Computed values

ordered Sn₀.₅Ge₀.₅O₂ (space group Cmmm, no. 65), Al incorporated on the Sn sublattice
functional: r2SCAN with HSE06 band edges
remark: further charges may be stable
emission width at 300 K (electron capture at charge 0): 0.69 eV

WScN₃ (space group P2₁/m, no. 11), N-on-W antisite defect
functional: r2SCAN with HSE06 band edges
emission width at 300 K (electron capture at charge 0): 0.48 eV

ordered CdTe₀.₅Se₀.₅ (space group P4̄m2, no. 115), Se-on-Cd antisite defect
functional: r2SCAN+rVV10 with HSE06 band edges
remark: further charges may be stable
emission width at 300 K (electron capture at charge +1): 0.38 eV

NaPO3 (space group P-1), N on O's site, site 2i at 0.13 0.91 0.24
functional: r2SCAN with HSE06 band edges
remark: further charges may be stable
emission width at 300 K (electron capture at charge 0): 0.86 eV

CaBi2HfO6 (space group R3), O vacancy, site 9b at 0.03 0.75 0.61
functional: r2SCAN with HSE06 band edges
remark: further charges may be stable
emission width at 300 K (hole capture at charge 0): 0.53 eV

ordered BeGeAs₁.₅P₀.₅ (space group C2, no. 5), Sb incorporated on the Ge sublattice
functional: r2SCAN with HSE06 band edges
emission width at 300 K (hole capture at charge 0): 0.23 eV

GaSe (space group P-6m2), N on Se's site, site 2i at 2/3 1/3 0.15
functional: r2SCAN+rVV10 with HSE06 band edges
emission width at 300 K (electron capture at charge 0): 0.23 eV

8H-ZnS (space group P6₃mc, no. 186), interstitial S
functional: r2SCAN with HSE06 band edges
remark: further charges may be stable
emission width at 300 K (hole capture at charge -2): 0.54 eV

MoCdTeO₆ (space group P4̄2₁m, no. 113), F incorporated on the O sublattice, site 4e at 0.18 0.68 0.43
functional: r2SCAN+rVV10 with HSE06 band edges
remark: further charges may be stable
emission width at 300 K (hole capture at charge 0): 0.66 eV

Ta₇BiO₁₉ (space group P6̄c2, no. 188), Ta-on-Bi antisite defect
functional: r2SCAN with HSE06 band edges
emission width at 300 K (hole capture at charge +1): 0.58 eV

tetragonal In₂S₃, P incorporated on the S sublattice, site 16h at 0 0.02 0.41
functional: r2SCAN with HSE06 band edges
emission width at 300 K (electron capture at charge 0): 0.33 eV

TiO₂-II (space group Pbcn, no. 60), N incorporated on the O sublattice
functional: r2SCAN with HSE06 band edges
remark: further charges may be stable
emission width at 300 K (electron capture at charge 0): 0.60 eV

cubic perovskite ZrBaO₃, O vacancy
functional: r2SCAN with HSE06 band edges
remark: further charges may be stable
emission width at 300 K (hole capture at charge +1): 0.59 eV

rutile MgF₂, F vacancy
functional: DD-RSH-CAM
emission width at 300 K (hole capture at charge 0): 0.91 eV

AlSr₃P₃ (space group Cmce, no. 64), Fe incorporated on the Al sublattice
functional: r2SCAN+rVV10 with HSE06 band edges
emission width at 300 K (hole capture at charge -1): 0.34 eV

Ho2Si4CN6 (space group P21/c), Si vacancy, site 4e at 0.18 0.23 0.66
functional: r2SCAN with HSE06 band edges
remark: further charges may be stable
emission width at 300 K (electron capture at charge -2): 0.55 eV

LiNbO3-type TiZnO₃ (space group R3c, no. 161), interstitial Zn
functional: r2SCAN with HSE06 band edges
remark: further charges may be stable
emission width at 300 K (hole capture at charge +1): 0.58 eV

NaP (space group P212121), Ge on P's site, site 4a at 0.15 0.18 0.12
functional: r2SCAN with HSE06 band edges
emission width at 300 K (electron capture at charge 0): 0.26 eV

Zn4TeSe3 (space group P-43m), Zn vacancy
functional: HSE
remark: further charges may be stable
emission width at 300 K (electron capture at charge -1): 0.27 eV

BiInS3 (space group Pnma), Sn on Bi's site
functional: r2SCAN+rVV10 with HSE06 band edges
remark: further charges may be stable
emission width at 300 K (electron capture at charge 0): 0.36 eV

chalcopyrite MgSnAs2 (space group I-42d), Sn on Mg's site
functional: r2SCAN+rVV10 with HSE06 band edges
emission width at 300 K (hole capture at charge +1): 0.22 eV

ilmenite-type ZnSnO3 (space group R-3), Zn vacancy
functional: r2SCAN with HSE06 band edges
emission width at 300 K (electron capture at charge -1): 0.63 eV

SnAlSbO₆ (space group P3̄1c, no. 163), Mg incorporated on the Al sublattice
functional: r2SCAN with HSE06 band edges
remark: further charges may be stable
emission width at 300 K (electron capture at charge 0): 0.65 eV

2H-WSe₂, Ir incorporated on the W sublattice
functional: HSE
emission width at 300 K (electron capture at charge +1): 0.16 eV

rock-salt CaS, S vacancy
functional: r2SCAN with HSE06 band edges
remark: further charges may be stable
emission width at 300 K (electron capture at charge +2): 0.41 eV

ordered Ga₀.₈₇₅Al₀.₁₂₅P (space group F4̄3m, no. 216), Al vacancy
functional: r2SCAN with HSE06 band edges
remark: further charges may be stable
emission width at 300 K (electron capture at charge -1): 0.23 eV

Al3O3N (space group R-3m), Al on N's site
functional: r2SCAN with HSE06 band edges
emission width at 300 K (hole capture at charge +1): 0.80 eV

BaSi₆ON₈ (space group Imm2, no. 44), N-on-O antisite defect
functional: r2SCAN with HSE06 band edges
emission width at 300 K (electron capture at charge 0): 0.73 eV

Cs2RbInP2 (space group Ibam), Rb vacancy
functional: r2SCAN+rVV10 with HSE06 band edges
emission width at 300 K (electron capture at charge 0): 0.27 eV

luzonite Ga3AlAs4 (space group P-43m), Ga vacancy
functional: HSE
emission width at 300 K (electron capture at charge -1): 0.27 eV

ZrK₂Si₃O₉ (space group P6₃/m, no. 176), Al incorporated on the Si sublattice
functional: r2SCAN with HSE06 band edges
remark: further charges may be stable
emission width at 300 K (electron capture at charge 0): 0.84 eV

TiBaF₆ (space group R3̄m, no. 166), F vacancy
functional: r2SCAN with HSE06 band edges
emission width at 300 K (hole capture at charge 0): 0.69 eV